{"formula": "TmPt3", "sg": "Pm-3m", "xc": "MS2", "remark": "4f moments left out", "net magnetic moment [μB per formula unit]": 0.00}
{"formula": "CoMnPd₆", "sg": "P4/mmm", "xc": "r2SCAN", "net magnetic moment [μB per formula unit]": 8.22}
{"formula": "AlBa₂BiS₅", "sg": "Pnma", "xc": "r2SCAN+rVV10", "net magnetic moment [μB per formula unit]": 0.00}
{"formula": "Cl₂H₂O₅", "sg": "P1", "xc": "r2SCAN+D4", "net magnetic moment [μB per formula unit]": 0.00}
{"formula": "C15 LaOs₂", "xc": "r2SCAN", "net magnetic moment [μB per formula unit]": 0.00}
{"formula": "NiP₁₆Si₈W₄", "sg": "R3m", "xc": "r2SCAN+rVV10", "net magnetic moment [μB per formula unit]": 0.00}
{"formula": "GdVO4", "sg": "I41/amd", "xc": "HSE06", "remark": "other calculations of this phase find no net moment", "net magnetic moment [μB per formula unit]": 7.00}
{"formula": "CoPt5", "sg": "P4/mmm", "xc": "OFR2", "net magnetic moment [μB per formula unit]": 2.76}
{"formula": "Cu₂LiO₄V", "sg": "I4̄2m", "xc": "r2SCAN+U", "net magnetic moment [μB per formula unit]": 0.00}
{"formula": "Bi₂IrO₆", "sg": "Pc", "xc": "r2SCAN", "net magnetic moment [μB per formula unit]": 0.00}
{"formula": "B₂RuTc₄", "sg": "C2/c", "xc": "r2SCAN", "net magnetic moment [μB per formula unit]": 0.00}
{"formula": "Sc2Zn3Ga3", "sg": "Pmmm", "xc": "r2SCAN", "net magnetic moment [μB per formula unit]": 0.00}
{"formula": "skutterudite EuRu₄Sb₁₂", "xc": "BLYP", "net magnetic moment [μB per formula unit]": 6.41}
{"formula": "AuNi", "sg": "R3̄m", "xc": "optB88-vdW", "net magnetic moment [μB per formula unit]": 0.40}
{"formula": "GeSnTb", "sg": "Cmcm", "xc": "r2SCAN+rVV10", "remark": "4f moments left out", "net magnetic moment [μB per formula unit]": 0.00}
{"formula": "CoGe₂HfY", "sg": "I4̄m2", "xc": "MGGAC", "remark": "another spin order may be lower", "net magnetic moment [μB per formula unit]": 1.44}
{"formula": "LiS₈Ti₄", "sg": "F4̄3m", "xc": "PBEsol", "net magnetic moment [μB per formula unit]": 0.00}
{"formula": "cubic lanthanum iron oxide", "xc": "PBEsol", "remark": "another spin order may be lower", "net magnetic moment [μB per formula unit]": 2.69}
{"formula": "S₆SnZn₄", "sg": "C222", "xc": "r2SCAN", "net magnetic moment [μB per formula unit]": 0.00}
{"formula": "Mg₃P₂Se₂Sn", "sg": "P4/mmm", "xc": "r2SCAN+rVV10", "net magnetic moment [μB per formula unit]": 0.00}
{"formula": "Fe₄GeTe₂", "sg": "R3̄m", "xc": "r2SCAN+rVV10", "remark": "the magnetic order is undecided", "net magnetic moment [μB per formula unit]": 0.00}
{"formula": "GaRhV2O8", "sg": "C2/m", "xc": "r2SCAN+U", "net magnetic moment [μB per formula unit]": 0.00}
{"formula": "Cr₂O₈Sb₂Sr", "sg": "R3̄", "xc": "PBE+U", "remark": "another spin order may be lower", "net magnetic moment [μB per formula unit]": 6.01}
{"formula": "CoCu2", "sg": "P-3m1", "xc": "r2SCAN", "net magnetic moment [μB per formula unit]": 1.75}
{"formula": "AlPt₄Sc", "sg": "I4/mmm", "xc": "r2SCAN", "net magnetic moment [μB per formula unit]": 0.00}
{"formula": "Ge₁₆Hf₆ScTa", "sg": "C2", "xc": "r2SCAN", "net magnetic moment [μB per formula unit]": 0.00}
{"formula": "Ba2YbRuO6", "sg": "Fm-3m", "xc": "PBEsol", "remark": "doubtful: the smearing may have much effect on the result; 4f moments left out; other calculations of this phase find no net moment", "net magnetic moment [μB per formula unit]": 2.91}
{"formula": "O'3-NaNiO2", "sg": "C2/m", "xc": "LDA", "remark": "other calculations of this phase find no net moment", "net magnetic moment [μB per formula unit]": 1.00}
{"formula": "CuTiZn₂", "sg": "Fm3̄m", "xc": "r2SCAN", "net magnetic moment [μB per formula unit]": 0.00}
{"formula": "AgAu₇", "sg": "Fm3̄m", "xc": "r2SCAN", "net magnetic moment [μB per formula unit]": 0.00}
{"formula": "CrPt₁₂V₃", "sg": "Im3̄m", "xc": "SCAN+rVV10", "remark": "another spin order may be lower", "net magnetic moment [μB per formula unit]": 7.51}
{"formula": "BiSBr", "sg": "P4/nmm", "xc": "r2SCAN+rVV10", "net magnetic moment [μB per formula unit]": 0.00}